r2SCAN run on Sn₂S₃Se (space group #156) finished: density of states within about 0.2 eV of the Fermi level = 0.305 states/eV per atom
r2SCAN run on Heusler InAu₂Lu finished: density = 14.05 g/cm³, energy above competing phases = 10 meV/atom, cohesive energy = 4.12 eV/atom, states at Fermi level = 0.39 per eV per atom
PET-OMATPES scaled to r2SCAN, in a cluster expansion on structures that the potential relaxed and DFT didn't run on NiCa₂LiN₂ (space group #47), pair: Li Ni finished: disordering temperature by a learned potential's cluster expansion, scaled to DFT = 617 K, temperature of full disorder by a learned potential's cluster expansion, scaled to DFT = 665 K, share of antisites at 1000 K by a learned potential's cluster expansion, scaled to DFT = 50 %, ordering energy by a learned potential's cluster expansion, scaled to DFT = 20 meV per atom
r2SCAN run on Ni₂LuGe₂ (space group #139) finished: share of sunlight that a flat surface absorbs = 43 %, plasmonic quality −ε1/ε2 at 633 nm = 0.08, reflectance at 633 nm = 44 %, transmittance of daylight through a film 10 nm thick = 41 %, contrast of the reflectance between polarisations at 633 nm = 9 points, mean ε2 of the transitions between bands from 800 to 2500 nm = 25.2
r2SCAN+rVV10 run on Pb₂IBr₅ (space group #7) finished: calculated band gap = 2.04 eV
r2SCAN+D4 run on titanium triselenide (TiSe₃) (space group #11) finished: density = 5.38 g/cm³, energy above competing phases = 15 meV/atom
PBEsol run on Ca₄SO₃ (space group #221) finished: volume = 16.2 Å³/atom
r2SCAN run on Zr₂U₂C₃N (space group #166) (remark: the magnetic order is undecided) finished: largest atomic moment = 1.30 μB, magnetisation = 0.06 T, size of the spin polarisation at Fermi level = 26 %, lead of parallel spins over the best other order = -7 meV per magnetic atom
r2SCAN run on MgAc₂O₄ (space group #139) finished: density = 7.99 g/cm³, cohesive energy = 6.15 eV/atom
r2SCAN, of the electrons alone, at long wavelengths run on ThCuAgTe₃ (space group #63) finished: birefringence = 0.132, refractive index = 3.685
PBEsol run on Mg2SnSiN4 (space group I-4), -3% biaxial strain in the (100) plane finished: hole mass (harmonic mean over directions) = 0.979 m_e, energy relative to the unstrained cell = 16.30 meV/atom, mean in-plane stress, positive in tension = -7.356 GPa
LDA run on NaCl-type baria, at 6 GPa finished: shear modulus (Hill average) = 43.82 GPa, Young's modulus (Hill average) = 116.5 GPa, elastic constant C11 = 212.0 GPa, elastic constant C12 = 63.94 GPa, elastic constant C44 = 30.41 GPa [experimental value: BaO (cubic, Fm-3m) at ambient pressure: C11 = 122 GPa (single crystal, 298 K); BaO (rock salt, Fm-3m) at ambient pressure: shear modulus = 36.7 GPa (280 K, adiabatic, Hill average of single-crystal constants, ultrasonic pulse), C12 = 50.03 GPa (298 K); BaO (rocksalt, Fm-3m) at ambient pressure: C44 = 34.4 GPa]